Within HSE06+SOC, a ZnSe/MgS0.875Te0.125 heterostructure, pseudomorphic on GaAs(001) is found to have a conduction-band offset (MgS0.875Te0.125 minus ZnSe) of 0.499 eV, a valence-band offset (ZnSe minus MgS0.875Te0.125) of 0.584 eV, a theoretical energy gap of ZnSe of 2.32 eV and a theoretical energy gap of MgS0.875Te0.125 of 3.40 eV.
SrBi2O4 in C2/m (at 300 kelvin) was studied in r²SCAN+rVV10, where its lattice contribution to the thermal conductivity parallel to a equals 0.92 W m⁻¹ K⁻¹, its lattice thermal conductivity along the b axis equals 5.0 W m⁻¹ K⁻¹ and its c-axis lattice thermal conductivity equals 1.6 W m⁻¹ K⁻¹.
CrSeCl in P3m1 was studied in r²SCAN+rVV10, where its formation energy from the elements equals -1.2 eV atom⁻¹.
CdGaAlSSe3 in P1 (-1% biaxial strain in the (001) plane) was studied in SevenNet-0 (machine-learned potential), where its volume per atom equals 26 Å^3/atom.
Rh2PtGa2 in P-3m1 was studied in r²SCAN, where its Bader volume averaged over Rh sites equals 17.6 Å³, its Bader volume averaged over Pt sites equals 19.5 Å³ and its Bader volume averaged over Ga sites equals 10.7 Å³.
Within r²SCAN, SiAs2Se4 in Pccm is found to have a reflectivity difference ΔR between polarisations at λ = 633 nm of 64 points.
Ni4Rh in I4/m was studied in r²SCAN+SOC, where its μ₀M_spin equals 0.82 T.
Ir2Al8Si in C2/m was studied in r²SCAN, where its mean net atomic charge of Al from Bader analysis equals 1.67 e and its mean net atomic charge of Si from Bader analysis equals -2.19 e.
Within r²SCAN, V4C2SnGe in P-6m2 is found to have an elastic tensor component C44 of 115.5 GPa, a VRH Poisson's ratio of 0.275, an aggregate compressional wave velocity VP of 6.517 km s⁻¹, a polycrystalline transverse sound velocity of 3.628 km s⁻¹ and an elastic-constant Debye temperature TD of 517.5 K.
Ru2As3N in Pm was studied in r²SCAN, where its R(589 nm) equals 47.40 %, its refractive index n (λ = 589 nm) equals 4.776, its extinction coefficient at 589 nm equals 1.720, its refractive index n (λ = 193 nm) equals 1.737 and its extinction coefficient at 193 nm equals 2.729.
Within r²SCAN, PbSn2I6(0001) in P-31m is found to have a surface energy per unit area of 0.0 J m-2.
AgGa2AsSe2 in I-4m2 was studied in r²SCAN+SOC (remark: The undoped crystal's own electrons and holes change the coefficient by 10 μV/K or more up to 10¹⁹ per cm³ at 600 K and up to 10¹⁹ at 900 K, and the second set's often at heavier doping and lower temperature too. Those values, of which some even have their sign reversed, hang on the gap, and on giving electrons and holes the same relaxation time. r2SCAN usually makes a gap too narrow. HSE06 gives these bands a gap of 0.84 eV), where its σaa/τ at zero doping and T = 300 K equals 0.0016 ×10¹⁸ per Ω m s, its σaa/τ at zero doping and T = 600 K equals 0.14 ×10¹⁸ per Ω m s, its σaa/τ at zero doping and T = 900 K equals 0.80 ×10¹⁸ per Ω m s, its intrinsic c-axis conductivity per unit relaxation time (σc/τ) at T = 300 K equals 0.00089 ×10¹⁸ per Ω m s, its intrinsic c-axis conductivity per unit relaxation time (σc/τ) at T = 600 K equals 0.084 ×10¹⁸ per Ω m s and its intrinsic c-axis conductivity per unit relaxation time (σc/τ) at T = 900 K equals 0.47 ×10¹⁸ per Ω m s.
Within r²SCAN, Ni2ZnGa in P4/mmm is found to have a bare Drude plasma energy of 6.67 eV, a smallest principal Drude plasma energy ħω_p of 6.43 eV, a lowest plasmon excitation energy of 14.76 eV, a plasmonic FOM (−Re ε/Im ε) at 633 nm of 0.44, a solar absorptance at zero transmittance of 38 % and a T_vis of a 10 nm film of 42 %.
Within HSE, Al5Sb3As2 in Cm is found to have a volume per atom of 27 Å^3/atom.
The (101) surface of Sr3Al2N4 in Pnna (ending in Sr over Sr and N, from the bulk band edges) was studied in r²SCAN, where its surface electron affinity equals -0.2 eV.
Within sX-LDA, CsMg3ZnNAs2 in Pmm2 is found to have a theoretical energy gap of 0.3 eV.